At the DFT (r2SCAN) level, ZrAu2Al2 (P4/nmm, #129) shows a DOS(E_F) (with SOC) of 0.37 per eV per atom.

According to DFT (r2SCAN), Ag2CuNpO6 (C2/m) has a DOS(E_F) (with SOC) of 0.27 per eV per atom.